First-principles data

GaAl2As3 in Cc, O on As's site, site 4a at 0.37 0.25 0.63 by r2SCAN with HSE06 band edges (remark: further charges may be stable) => transition level ε(+/−) measured from the VBM 1.19 eV, transition level ε(+/−) measured down from the CBM 0.89 eV